GaNiSc4 [P21/m]
functional: r2SCAN meta-GGA
magnitude of CQ(Ga): 14.2 MHz
maximum gallium nuclear quadrupole resonance (NQR) frequency: 7.33 MHz

InMgY6 [P4/mmm]
functional: r2SCAN meta-GGA
magnitude of CQ(In): 16.0 MHz
maximum indium nuclear quadrupole resonance (NQR) frequency: 2.66 MHz

InBePO4 [Pna21]
functional: r2SCAN meta-GGA
magnitude of CQ(In): 145 MHz
maximum indium nuclear quadrupole resonance (NQR) frequency: 23.4 MHz
Vzz(P): -0.53 ×10²¹ V/m²
η of the EFG at P: 0.60

MnCuS2 [Pmma]
functional: r2SCAN meta-GGA
magnitude of CQ(Mn): 20.6 MHz
maximum manganese nuclear quadrupole resonance (NQR) frequency: 6.10 MHz

ZrHfSi4 [Amm2]
functional: r2SCAN meta-GGA
magnitude of CQ(Zr): 4.72 MHz
maximum zirconium nuclear quadrupole resonance (NQR) frequency: 1.42 MHz

MnLaBaS4 [Cmcm]
functional: r2SCAN meta-GGA
magnitude of CQ(La): 45.6 MHz
maximum lanthanum nuclear quadrupole resonance (NQR) frequency: 9.73 MHz
Vzz(Mn): 2.13 ×10²¹ V/m²
η of the EFG at Mn: 0.07
magnitude of CQ(Mn): 17.0 MHz
maximum manganese nuclear quadrupole resonance (NQR) frequency: 5.09 MHz

Ga2FeTa3Zr3 [P-62m]
functional: r2SCAN meta-GGA
magnitude of CQ(Ta): 552 MHz
maximum tantalum nuclear quadrupole resonance (NQR) frequency: 117 MHz
Vzz(Fe): 8.34 ×10²¹ V/m²
η of the EFG at Fe: 0.00
Vzz(Ga): 8.70 ×10²¹ V/m²
η of the EFG at Ga: 0.00

MoCa2Na3O6 [C2/m]
functional: r²SCAN+U
magnitude of CQ(Mo): 2.46 MHz
maximum molybdenum nuclear quadrupole resonance (NQR) frequency: 0.737 MHz

FeMgCuLaO6 [Pc]
functional: r²SCAN+U
magnitude of CQ(Cu): 75.9 MHz
maximum copper nuclear quadrupole resonance (NQR) frequency: 37.9 MHz
Vzz(Mg): -0.65 ×10²¹ V/m²
η of the EFG at Mg: 0.52
magnitude of CQ(Mg): 3.14 MHz
maximum magnesium nuclear quadrupole resonance (NQR) frequency: 0.899 MHz

BiZn2IrO8 [Cmmm]
functional: r2SCAN meta-GGA
magnitude of CQ(Zn): 8.24 MHz
maximum zinc nuclear quadrupole resonance (NQR) frequency: 2.18 MHz

LaK2Br5 [Pnma]
functional: r²SCAN+rVV10
magnitude of CQ(La): 26.3 MHz
maximum lanthanum nuclear quadrupole resonance (NQR) frequency: 5.13 MHz

Mg15Sc2La2 [R-3m]
functional: r2SCAN meta-GGA
magnitude of CQ(Sc): 1.44 MHz
maximum scandium nuclear quadrupole resonance (NQR) frequency: 0.308 MHz

Al3CoLa3Ge2 [P-62m]
functional: r2SCAN meta-GGA
magnitude of CQ(Co): 55.1 MHz
maximum cobalt nuclear quadrupole resonance (NQR) frequency: 11.8 MHz
Vzz(Al): -2.30 ×10²¹ V/m²
η of the EFG at Al: 0.10
magnitude of CQ(Al): 8.15 MHz
maximum aluminum nuclear quadrupole resonance (NQR) frequency: 2.44 MHz

Zn2CaCs2S4 [C2/m]
functional: r²SCAN+rVV10
magnitude of CQ(Ca): 3.60 MHz
maximum calcium nuclear quadrupole resonance (NQR) frequency: 0.770 MHz
Vzz(Zn): -4.19 ×10²¹ V/m²
η of the EFG at Zn: 0.50
magnitude of CQ(Zn): 12.4 MHz
maximum zinc nuclear quadrupole resonance (NQR) frequency: 3.55 MHz

Ga3Zr5Hf [P63/mcm]
functional: r2SCAN meta-GGA
magnitude of CQ(Ga): 6.57 MHz
maximum gallium nuclear quadrupole resonance (NQR) frequency: 3.59 MHz

InPd2Pu2 [P4/mbm]
functional: r2SCAN meta-GGA
magnitude of CQ(In): 142 MHz
maximum indium nuclear quadrupole resonance (NQR) frequency: 23.4 MHz